{"formula": "Cl6 K1 Nb1 Tl1", "sg": "No. 163", "xc": "r²SCAN+rVV10", "magnetisation [T]": 0.043}
{"formula": "Am1 F6 Fr2 Na1", "sg": "No. 225", "xc": "r²SCAN", "magnetisation [T]": 0.35}